[DFT (r2SCAN)] Sr3CuN2 (C2/c): density ρ = 4.47 g cm⁻³